| formula | symmetry | theory | calculated band gap [eV] |
|---|---|---|---|
| Ni2Pd | I4/mmm | r2SCAN meta-GGA | 0.0 |